Simulation summary

Task: estimate the r2SCAN+rVV10 result for C10H8N2O4 in C2/c.
Answer: number of 2p electrons per nitrogen atom in filled states 2.6 and centroid of the occupied N 2p PDOS (E_VBM = 0) -6.42 eV

Q: What does r2SCAN+rVV10 give for C2N2NiS2 in C2/m?
A: The number of 3p electrons per sulfur atom in filled states is 4.2 and the centroid of the occupied S 3p PDOS (E_VBM = 0) is -3.32 eV.

Task: estimate the DFT-r2SCAN result for W3Mo intermetallic in P2/m.
Answer: number of 5d electrons per tungsten atom in filled states 4.9, occupied W 5d band center relative to the Fermi level -3.21 eV, number of 4d electrons per molybdenum atom in filled states 5.2 and occupied Mo 4d band center relative to the Fermi level -3.14 eV

Task: estimate the r2SCAN+rVV10 result for CaCuVTe3 in P21/m.
Answer: number of 3d electrons per copper atom in filled states 9.8, occupied Cu 3d band center relative to the Fermi level -2.76 eV, number of 3d electrons per vanadium atom in filled states 3.8, occupied V 3d band center relative to the Fermi level -1.33 eV, number of 5s electrons per tellurium atom in filled states 1.8 and occupied Te 5s band center relative to the Fermi level -11.30 eV

Task: estimate the r2SCAN+U result for CuLa5Ni4O20Sr5 in P1.
Answer: number of 3d electrons per nickel atom in filled states 8.1, occupied Ni 3d band center relative to the Fermi level -3.78 eV, number of 2p electrons per oxygen atom in filled states 5.0 and occupied O 2p band center relative to the Fermi level -2.60 eV

Q: What does DFT-r2SCAN give for LiLuOSe in P4/nmm?
A: The number of 4p electrons per selenium atom in filled states is 5.1 and the centroid of the occupied Se 4p PDOS (E_VBM = 0) is -1.64 eV.

Q: What does r2SCAN+rVV10 give for C2H6N8O5 in P-1?
A: The number of 2p electrons per carbon atom in filled states is 2.7, the centroid of the occupied C 2p PDOS (E_VBM = 0) is -4.97 eV, the number of 1s electrons per hydrogen atom in filled states is 0.5, the centroid of the occupied H 1s PDOS (E_VBM = 0) is -7.06 eV, the number of 2p electrons per oxygen atom in filled states is 4.5 and the centroid of the occupied O 2p PDOS (E_VBM = 0) is -2.85 eV.

Q: What does r2SCAN+U give for the bismuth cobalt palladium oxide Bi2CoPdO6 in P21/c?
A: The number of 4d electrons per palladium atom in filled states is 8.0, the centroid of the occupied Pd 4d PDOS (E_VBM = 0) is -4.06 eV, the number of 2p electrons per oxygen atom in filled states is 5.0 and the centroid of the occupied O 2p PDOS (E_VBM = 0) is -3.36 eV.

Task: estimate the DFT-r2SCAN result for Ba3F2In2O5 in I4/mmm.
Answer: number of 5p electrons per barium atom in filled states 5.9, centroid of the occupied Ba 5p PDOS (E_VBM = 0) -11.35 eV, number of 5s electrons per indium atom in filled states 0.5, centroid of the occupied In 5s PDOS (E_VBM = 0) -5.30 eV, number of 5p electrons per indium atom in filled states 0.7 and centroid of the occupied In 5p PDOS (E_VBM = 0) -3.25 eV

Task: estimate the DFT-r2SCAN result for LaPtO3 in C2/m.
Answer: number of 2p electrons per oxygen atom in filled states 4.8 and centroid of the occupied O 2p PDOS (E_VBM = 0) -3.93 eV

Q: What does DFT-r2SCAN give for the sodium aluminum uranium oxide NaAlUO5 in C2/c?
A: The number of 2p electrons per oxygen atom in filled states is 4.8 and the centroid of the occupied O 2p PDOS (E_VBM = 0) is -1.97 eV.

Task: estimate the DFT-r2SCAN result for the lanthanum gallium silicide La8Ga2Si in C2/m.
Answer: number of 5d electrons per lanthanum atom in filled states 2.3, occupied La 5d band center relative to the Fermi level -1.28 eV, number of 4f electrons per lanthanum atom in filled states 0.1, occupied La 4f band center relative to the Fermi level -0.91 eV, number of 4s electrons per gallium atom in filled states 1.2 and occupied Ga 4s band center relative to the Fermi level -5.82 eV

Q: What does r2SCAN+rVV10 give for the rubidium lithium titanium antimonide Rb2LiTiSb2 in Ibam?
A: The number of 5p electrons per antimony atom in filled states is 4.4 and the centroid of the occupied Sb 5p PDOS (E_VBM = 0) is -1.62 eV.

Task: estimate the r2SCAN+rVV10 result for the cesium rubidium potassium hydride Cs2RbK3H6 in C2/m.
Answer: number of 1s electrons per hydrogen atom in filled states 1.6 and centroid of the occupied H 1s PDOS (E_VBM = 0) -0.58 eV

Q: What does r2SCAN+rVV10 give for C11H14BCoF4 in Cc?
A: The number of 1s electrons per hydrogen atom in filled states is 0.7, the centroid of the occupied H 1s PDOS (E_VBM = 0) is -5.73 eV, the number of 2p electrons per fluorine atom in filled states is 5.6 and the centroid of the occupied F 2p PDOS (E_VBM = 0) is -4.20 eV.

Task: estimate the r2SCAN+rVV10 result for Pb3As2Se6 in P-3.
Answer: number of 4p electrons per selenium atom in filled states 4.4 and centroid of the occupied Se 4p PDOS (E_VBM = 0) -2.98 eV

Q: What does DFT-r2SCAN give for GaS in Pnnm?
A: The number of 4s electrons per gallium atom in filled states is 1.0, the centroid of the occupied Ga 4s PDOS (E_VBM = 0) is -6.85 eV, the number of 4p electrons per gallium atom in filled states is 1.7, the number of 3p electrons per sulfur atom in filled states is 4.6 and the centroid of the occupied S 3p PDOS (E_VBM = 0) is -3.10 eV.

Q: What does DFT-r2SCAN give for ScZr3Ti2 intermetallic in P-62m?
A: The number of 3d electrons per scandium atom in filled states is 1.8, the occupied Sc 3d band center relative to the Fermi level is -1.16 eV, the number of 4d electrons per zirconium atom in filled states is 3.2, the occupied Zr 4d band center relative to the Fermi level is -1.38 eV, the number of 3d electrons per titanium atom in filled states is 2.8 and the occupied Ti 3d band center relative to the Fermi level is -1.00 eV.

Q: What does DFT-r2SCAN give for Ca3ZnSn2 intermetallic in Pnma?
A: The number of 3d electrons per zinc atom in filled states is 10, the occupied Zn 3d band center relative to the Fermi level is -7.66 eV, the number of 5s electrons per tin atom in filled states is 1.7, the occupied Sn 5s band center relative to the Fermi level is -7.20 eV, the number of 5p electrons per tin atom in filled states is 4.3 and the occupied Sn 5p band center relative to the Fermi level is -1.73 eV.

Q: What does DFT-r2SCAN give for CuTa2O6 in P42/mnm?
A: The number of 3d electrons per copper atom in filled states is 9.2, the occupied Cu 3d band center relative to the Fermi level is -2.79 eV, the number of 5d electrons per tantalum atom in filled states is 2.3, the occupied Ta 5d band center relative to the Fermi level is -5.33 eV, the number of 2p electrons per oxygen atom in filled states is 4.9 and the occupied O 2p band center relative to the Fermi level is -4.05 eV.

Q: What does r2SCAN+rVV10 give for Cl2F6NpRb in Immm?
A: The number of 4p electrons per rubidium atom in filled states is 6.0, the centroid of the occupied Rb 4p PDOS (E_VBM = 0) is -8.96 eV, the number of 6d electrons per neptunium atom in filled states is 1.3, the centroid of the occupied Np 6d PDOS (E_VBM = 0) is -4.80 eV, the number of 5f electrons per neptunium atom in filled states is 3.5 and the centroid of the occupied Np 5f PDOS (E_VBM = 0) is -2.04 eV.

Q: What does DFT-r2SCAN give for VNi5Ga4 in P4/mmm?
A: The number of 4p electrons per gallium atom in filled states is 2.4 and the occupied Ga 4p band center relative to the Fermi level is -4.78 eV.

Task: estimate the DFT-r2SCAN result for BaNiGa3 intermetallic in Cmcm.
Answer: number of 4p electrons per gallium atom in filled states 2.3 and occupied Ga 4p band center relative to the Fermi level -2.68 eV

Task: estimate the r2SCAN+rVV10 result for Sr8Bi5S in I-4.
Answer: number of 6s electrons per bismuth atom in filled states 1.8, occupied Bi 6s band center relative to the Fermi level -9.71 eV, number of 6p electrons per bismuth atom in filled states 4.8, occupied Bi 6p band center relative to the Fermi level -1.09 eV, number of 3p electrons per sulfur atom in filled states 5.4 and occupied S 3p band center relative to the Fermi level -2.80 eV